When Ga2S3 in Imm2, orthorhombic is calculated with r2SCAN meta-GGA, the cell volume V (10 atoms) is 218.7 Å³ and the volume per atom is 21.87 Å³. We ran SevenNet-l3i5 (machine-learned potential) on La4SeS3O4 in Cm, monoclinic and found that its cell volume V is 479.7 Å³ and its number of formula units Z is 2. When Ga2Se3 in P6_122, hexagonal is calculated with r2SCAN+rVV10, the unit cell volume (30 atoms) is 744.3 Å³. We ran r2SCAN meta-GGA on Nb3CP in Cmcm, orthorhombic and found that its volume of the conventional unit cell is 282.0 Å³ and its number of atoms in the cell is 20. When Kr in Fm-3m, cubic is calculated with PBEsol+D3, the conventional cell volume is 172.6 Å³ and the number of atoms in the cell is 4. We ran MACE-MPA-0 (machine-learned potential) on CGeSi in P3m1, trigonal and found that its unit-cell volume is 171.3 Å³ and its number of formula units Z is 4. When FeSbSe in P2_1/c, monoclinic is calculated with r2SCAN meta-GGA, the cell volume is 215.8 Å³ and the number of formula units Z is 4. We ran DFT (PBEsol) on Ga4AlAsBi4 in Imm2, orthorhombic and found that its volume of the conventional unit cell (20 atoms) is 596.4 Å³. When YAgS2 in P1 is calculated with r2SCAN meta-GGA, the conventional cell volume (12 atoms) is 265.1 Å³ and the volume per atom is 22.09 Å³. We ran mBEEF on ScHf3C2S2 in P3m1, trigonal and found that its cell volume is 118.0 Å³ and its number of atoms in the cell is 8. When InGa2Al4P7 in Imm2 is calculated with r2SCAN meta-GGA, the unit cell volume is 590.9 Å³, the number of formula units Z is 2 and the volume per atom is 21.10 Å³. We ran r2SCAN+D3 on filled skutterudite EuRu4Sb12 and found that its cell volume is 801.4 Å³ and its number of formula units Z is 2. We ran r2SCAN meta-GGA on Cu3CdO4 in R-3m, rhombohedral and found that its unit cell volume (hexagonal axes) is 487.4 Å³ and its number of formula units Z is 6. When SrRhZn in P4/nmm, tetragonal is calculated with DFT (PBEsol), the unit cell volume is 137.1 Å³ and the number of formula units Z is 2. We ran rSCAN on RbCdBr3 in P6_3/mmc, hexagonal and found that its conventional cell volume (Z = 2) is 339.5 Å³. When ordered RuGe0.5Si0.5 in P2_1, monoclinic is calculated with WC, the unit cell volume (8 atoms) is 108.9 Å³. We ran DFT (PBEsol) on Mg2Si3 in Pnnm and found that its unit cell volume is 189.0 Å³ and its number of atoms in the cell is 10. We ran r2SCAN+U on alpha-CrO2H in R-3m, rhombohedral and found that its unit-cell volume (hexagonal axes) is 102.0 Å³ and its number of formula units Z is 3. We ran optB86b-vdW on Sn2SSe3 in Pm, monoclinic and found that its volume of the unit cell is 152.4 Å³, its number of formula units Z is 1 and its volume per atom is 25.41 Å³. When Y2GaInN4 in I-4m2, tetragonal is calculated with PET-MAD-S 1.6 (machine-learned potential), the conventional cell volume is 208.2 Å³ and the number of formula units Z is 2. We ran MACE-MPA-0+D3(BJ) (machine-learned potential) on Ca3BBiO3 in P63/mmc and found that its unit-cell volume (Z = 2) is 290.0 Å³. We ran r2SCAN meta-GGA on PtPbSeTe in P4/mmm, tetragonal and found that its unit cell volume is 99.06 Å³, its number of formula units Z is 1 and its volume per atom is 24.77 Å³. When TaNbPt2Zn8 in C2/m, monoclinic is calculated with r2SCAN meta-GGA, the unit-cell volume is 354.0 Å³ and the number of atoms in the cell is 24. We ran HSE06 hybrid DFT on Dy2Te4O11 in C2/c, monoclinic and found that its cell volume V is 996.9 Å³ and its number of formula units Z is 4. When NiAg11Sn3Sb in Pm is calculated with MACE-MPA-0 (machine-learned potential), the unit cell volume is 304.4 Å³ and the number of formula units Z is 1. We ran r2SCAN+rVV10 on Tl2NbCl6 in I4/mmm and found that its cell volume V (18 atoms) is 475.2 Å³. We ran HSE06 hybrid DFT on Cs2WO2F4 in C2/m, monoclinic and found that its unit cell volume is 360.7 Å³ and its number of atoms in the cell is 18. When Pd3Pb in Pm-3m, cubic is calculated with DFT-LDA, the volume of the conventional unit cell is 63.93 Å³ and the number of formula units Z is 1. When Sr5CaCu12Si6Se24 in C2, monoclinic is calculated with r2SCANh, the cell volume (Z = 2) is 2235 Å³. When HfGeO4 in I4_1/amd, tetragonal is calculated with r2SCAN meta-GGA, the volume of the unit cell (Z = 4) is 276.5 Å³. We ran PET-OMat-S (machine-learned potential) on Ta2V2N3 in Fmmm and found that its cell volume V is 304.0 Å³, its number of atoms in the cell is 28 and its volume per atom is 10.86 Å³. When Al2InGa3As6 in Cm, monoclinic is calculated with DFT (PBEsol), the conventional cell volume (Z = 2) is 567.3 Å³ and the volume per atom is 23.64 Å³.